{"formula": "Rh₂SnBi", "sg": "No. 26", "xc": "DFT-r2SCAN", "formation energy [eV atom⁻¹]": -0.35}
{"formula": "Sc₂InAlN₄", "sg": "No. 99", "xc": "PET-OMAD-S+D3(BJ) (machine-learned potential)", "lowest zone-centre optic mode frequency (negative when imaginary) [1/cm]": -43.84}
{"formula": "La3Pt2N3P2", "sg": "I4/mmm", "xc": "MS-PBEl", "computed band-gap energy [eV]": 0.00}
{"formula": "Sr3Si4P6", "sg": "P21/m", "case": "(011) surface, ending in Sr over Sr and SiP2", "xc": "DFT-r2SCAN", "average surface stress (fxx + fyy)/2 (positive in tension) [N/m]": 0.0}
{"formula": "Cd₅S₃Te₂", "sg": "No. 44", "case": "(100)-oriented surface, thickness t = 8.6 Å", "xc": "MS-B86bl", "valence band maximum below the vacuum level [eV]": 5.64}
{"formula": "KSn₂Sb₂", "sg": "No. 166", "xc": "r²SCAN+rVV10", "remark": "with most of the surface rearranged", "mean specific surface energy of the Wulff polyhedron [J/m²]": 0.44, "relative area of the most exposed facet family in the Wulff construction [%]": 29, "degree of flatness of the equilibrium particle shape": 1, "degree of elongation of the equilibrium particle shape": 1.04, "sphericity Ψ of the equilibrium particle shape": 0.95, "ΔEf (5 nm particle) [eV atom⁻¹]": -0.143}
{"formula": "RhGe", "sg": "No. 62", "case": "(011)-oriented surface, top layer Ge, then Rh", "xc": "DFT-r2SCAN", "work function [eV]": 4.57}
{"formula": "AgHgPuO₅", "sg": "No. 15", "xc": "DFT-r2SCAN", "magnetic moment [μB/atom]": 0.00}
{"formula": "Ca₅Bi₃", "sg": "No. 193", "xc": "r²SCAN+rVV10", "formation energy [eV atom⁻¹]": -1.04}
{"formula": "rhombohedral Se", "sg": "R-3", "xc": "r²SCAN+D3(BJ)", "electron effective mass [m₀]": 0.43}
{"formula": "SrRuRhSi₂", "sg": "No. 119", "xc": "DFT-r2SCAN", "bulk modulus [GPa]": 89}
{"formula": "popovite (Cu₅O₂(AsO₄)₂)", "xc": "DFT-r2SCAN", "Debye velocity vD [km s⁻¹]": 3.06, "max. P-wave velocity VP over all directions [km s⁻¹]": 7.39, "min. single-crystal sound speed (all directions) [km s⁻¹]": 2.09, "characteristic acoustic impedance of the polycrystalline material [MRayl]": 28.3, "κ_min (Cahill, 300 K) [W/(m·K)]": 1.05}